Calculated properties

When ordered Ba₀.₅Sr₀.₅F₂ (R3̄m, #166) is calculated with vdW-DF3-opt2, the density is 4.65 g/cm³ and the energy above competing phases is 15 meV/atom.
We ran r²SCAN+rVV10 on BaAgP (P6̄m2, #187) and found that its density is 5.93 g/cm³ and its cohesive energy is 3.85 eV/atom.
When GdYI₅Br (P1, #1) is calculated with r²SCAN+rVV10, the density is 4.48 g/cm³, the energy above competing phases is 77 meV/atom and the cohesive energy is 3.79 eV/atom.
We ran r²SCAN+rVV10 on InCl (P2₁3, #198) and found that its density is 4.26 g/cm³ and its cohesive energy is 2.95 eV/atom. Measurements on InCl (Cmcm) find a density of 4.18 g/cm³ (red form).
When Sr2Fe2O5 (Pmmm) is calculated with r²SCAN+U, the density is 5.26 g/cm³, the energy above competing phases is 90 meV/atom and the states at Fermi level is 0.06 per eV per atom.
We ran r²SCAN on AgO (Pm3̄n, #223) and found that its density is 7.91 g/cm³, its energy above competing phases is 37 meV/atom, its cohesive energy is 2.97 eV/atom and its states at Fermi level is 0.66 per eV per atom. Experimentally, AgO (P21/c) has a density of 7.483 g/cm³ (298 K).
We ran PBE on RhTe2 (Pa-3) and found that its density is 8.55 g/cm³, its energy above competing phases is 26 meV/atom, its cohesive energy is 3.91 eV/atom and its states at Fermi level is 0.71 per eV per atom. When RhTe2 (Pa-3) is measured, the density is 8.89 g/cm³ (pyrite, polycrystal, X-ray density from lattice parameter).
We ran PBEsol on Zr₂Ir (I4/mcm, #140) and found that its density is 10.54 g/cm³, its mean distance to the nearest neighbour is 2.785 Å, its lattice constant a is 6.463 Å, its lattice constant c is 5.650 Å and its mean distance from the Ir site to its 10 nearest neighbours is 2.793 Å. In experiments on it, a = 6.51, c = 5.62 Å (C16).